1. Mg4Cu2SnGe in P-6m2: r2SCAN volume of the conventional unit cell (8 atoms) 148.9 Å³
2. NiIr₁₁ in P6̄m2: GFN1-xTB (tight binding) unit cell volume 181.8 Å³, number of atoms in the cell 12
3. In2Ga3BAs6 in Pmm2: vdW-DF3-opt2 unit cell volume (12 atoms) 279.5 Å³, volume per atom 23.29 Å³
4. MnAl2O4 spinel in Fd-3m: vdW-DF3-opt2 unit cell volume (Z = 8) 555.5 Å³
5. W₂CuYO₈ in P1̄: r2SCAN volume of the unit cell 154.3 Å³, number of atoms in the cell 12, volume per atom 12.86 Å³
6. Ba₂NdNbO₆ (barium neodymium niobate) in Fm3̄m: r2SCAN conventional cell volume 642.8 Å³, number of atoms in the cell 40, volume per atom 16.07 Å³
7. Cd₂AgCe in Pm3̄m: SevenNet-0 (machine-learned potential) volume of the conventional unit cell 379.7 Å³, number of atoms in the cell 16
8. ordered Ge₀.₉Si₀.₁ in I4̄: GAM unit-cell volume 488.1 Å³, number of atoms in the cell 20
9. 1T-HfTe2 in P-3m1: optB88-vdW volume of the unit cell (3 atoms) 92.85 Å³
10. V₄Ag₃O₁₂ in P1: r²SCAN+U unit cell volume 486.8 Å³, number of atoms in the cell 38
11. VMoC in P2₁/m: HSE06 unit cell volume (Z = 2) 68.44 Å³, volume per atom 11.41 Å³
12. Au in Pm-3n: r2SCAN unit cell volume 145.4 Å³, number of atoms in the cell 8
13. Ga₃Ni₁₂Cr in P4/mmm: r2SCAN cell volume 176.3 Å³, number of formula units Z 1
14. CoSrSbO₅ in P2₁/c: r2SCAN conventional cell volume 412.5 Å³, number of atoms in the cell 32
15. Zn₄Ca in Cmcm: r2SCAN conventional cell volume 371.2 Å³, number of formula units Z 4, volume per atom 18.56 Å³
16. Mo₂Hf₃C₄ in P3̄m1: r2SCAN volume of the conventional unit cell (9 atoms) 112.0 Å³
17. Hf₂BiLiO₆ in C2/m: PBE volume of the unit cell 308.7 Å³, number of atoms in the cell 20
18. Ta₅Ti₁₀C₁₂ in R3: r2SCAN unit cell volume (hexagonal axes, Z = 3) 918.5 Å³
19. EuCa2Zn2 in Cmmm: MACE-MPA-0 (machine-learned potential) cell volume V (Z = 2) 299.6 Å³
20. SiGe₅N₈ in Pm: LDA unit cell volume 162.4 Å³, number of formula units Z 1, volume per atom 11.60 Å³
21. Al₃TlP₄ in P3m1: WC conventional cell volume (Z = 1) 175.5 Å³
22. Bi₃SmS₆ in P2₁/m: r²SCAN+rVV10 volume of the conventional unit cell 507.2 Å³, number of formula units Z 2
23. ZnLaPt2Al2 in P-3m1: r2SCAN volume of the conventional unit cell 114.1 Å³, number of atoms in the cell 6, volume per atom 19.02 Å³
24. C₆H₈B₂O₄ in P1̄: r²SCAN+D3(BJ) conventional cell volume 174.2 Å³, number of formula units Z 1
25. ordered Mg₀.₅Zn₀.₅O in Cm: MACE-MPA-0+D3(BJ) (machine-learned potential) unit cell volume 191.5 Å³, number of atoms in the cell 16
26. NiHfF7 in P21: r²SCAN+rVV10 unit cell volume (Z = 2) 214.9 Å³, volume per atom 11.94 Å³
27. C₄H₁₈Cl₄MnN₈O₄ in P2₁/c: r²SCAN+rVV10 cell volume V (Z = 2) 792.5 Å³
28. Zn₃Li₂NaSb₃ in P3m1: r2SCAN volume of the unit cell (Z = 1) 191.7 Å³
29. SnTiHf₄S₁₂ in P1̄: r²SCAN+D3(BJ) unit-cell volume 394.3 Å³, number of atoms in the cell 18
30. In2GaAlSb4 in P-4m2: PBEsol unit cell volume 253.4 Å³, number of formula units Z 1
31. NiHgF₆ in R3̄: r2SCAN unit cell volume (hexagonal axes) 301.9 Å³, number of atoms in the cell 24, volume per atom 12.58 Å³
32. Mg2Pd in P6222: MACE-MPA-0 (machine-learned potential) volume of the conventional unit cell (18 atoms) 347.3 Å³